Simulation summary

- Ca2Sn (Fm-3m), on the lattice of Ca2Ge: DFT-r2SCAN min. optical phonon freq. at Γ (imag. as negative) 185.7 cm-1
- Mn₃NpO₆F₂ (C2/m): r²SCAN+U shifted to the HSE06 gap computed absorption edge offset above Eg 0.23 eV, direct optical absorption onset E_onset at 10 μm⁻¹ 2.53 eV, α_dir(589 nm) 7.8 per μm, ideal PCE at 0.5 μm absorber thickness (direct transitions only) 20.1 %
- ScCo₄Sb₂ (P4₂/mnm): DFT-r2SCAN magnetic moment on the cobalt atom 1.65 Bohr magnetons
- potassium hexanitroruthenate(II) (R3̄): DFT-r2SCAN mean Bader basin volume V_Bader of K 19.9 Å^3, mean Bader basin volume V_Bader of Ru 12.4 Å^3, mean Bader basin volume V_Bader of N 7.2 Å^3, mean Bader basin volume V_Bader of O 15.7 Å^3
- Mg₂PdGa₈ (P4/mmm): DFT-r2SCAN unscreened plasma energy of the conduction electrons 7.38 eV, minimum principal-axis bare plasma energy ħω_p,min 6.57 eV, lowest-energy plasmon 13.98 eV, plasmonic quality factor −ε1/ε2 at 633 nm 1.1, solar absorptance of an opaque sample 17 %, visible light transmittance of a 10 nm film 12 %
- Sc5AsTe5 (C2/m), (001) surface, ending in half a plane of Te over Te and Sc: r²SCAN+rVV10 mean in-plane tensile surface stress 0.7 N/m
- CuGeAsS (R3m), Eu on Cu's site: r²SCAN with HSE06 band edges (remark: further charges may be stable) number of unpaired spins in charge state +1 7
- C₁₁H₈Cl₄N₃ORe (P1̄): r²SCAN+rVV10 effective mass of electrons at an angle of 14° to the crystallographic c axis 3.5 mₑ, electron effective mass m* along a direction tilted 14° from the reciprocal axis b* 6.8 mₑ, electron effective mass at 12° from the a axis 23 mₑ
- TiRe on GaSb(001): DFT-r2SCAN interface energy 0.43 J/m²
- CrSiF₆ (P1̄), at a temperature of 300 K: r²SCAN+U cutoff frequency for 50% of the phonon heat transport 65 cm-1, cutoff frequency for 90% of the phonon heat transport 339 cm-1
- AlSb₀.₄₃₇₅As₀.₅₆₂₅/GaSb₀.₅₆₂₅As₀.₄₃₇₅ heterostructure, (001) orientation, at the in-plane lattice constant of InP: HSE06 + SOC conduction band offset Ec(GaAs₀.₄₃₇₅Sb₀.₅₆₂₅) − Ec(AlAs₀.₅₆₂₅Sb₀.₄₃₇₅) -0.282 eV, valence band offset Ev(AlAs₀.₅₆₂₅Sb₀.₄₃₇₅) − Ev(GaAs₀.₄₃₇₅Sb₀.₅₆₂₅) -0.578 eV, computed bandgap of AlSb0.4375As0.5625 1.553 eV, computed bandgap of GaSb0.5625As0.4375 0.693 eV
- TiCr₂Mn (F4̄3m): DFT-r2SCAN imaginary dielectric function ε2 (interband only) at 0.5 eV 68, imaginary dielectric function ε2 (interband only) at 0.75 eV 38, imaginary dielectric function ε2 (interband only) at 1 eV 36, imaginary dielectric function ε2 (interband only) at 1.25 eV 40, imaginary dielectric function ε2 (interband only) at 1.5 eV 29, imaginary dielectric function ε2 (interband only) at 2 eV 23
- BaPd₂SnSe₄ (I4̄2m), Sn-119 Moessbauer spectrometry: r²SCAN+rVV10 δ(Sn) relative to CaSnO₃ or SnO₂ 2.09 mm/s, ΔEQ(Sn) 0.19 mm/s, principal EFG component Vzz at the Sn site -2.29 ×10²¹ V/m², EFG asymmetry parameter η at the Sn site 0.00
- HgZn₃S₃Se (R3m): r²SCAN+D3(BJ) V/N 21 Å^3/atom
- LiAlSi₂N₄ (Pc), gap: HSE06: the Bethe-Salpeter equation (on r²SCAN's bands) BSE-calculated electron–hole binding energy of the lowest-lying spin-singlet exciton 0.369 eV, energy of the first non-dark singlet exciton relative to the lowest singlet 5 meV, E(S1) − E(T1) 74.1 meV
- PuAsTe (P4/nmm): DFT-PBEsol density ρ 10.34 g/cm³, average nearest-neighbor distance 2.971 Å, unit-cell parameter a 4.070 Å, cell length c 8.656 Å, average of the 9 shortest interatomic distances from the Pu site 3.047 Å; vs experimental value: a = 4.266, c = 9.067 Å (ZrSiS type)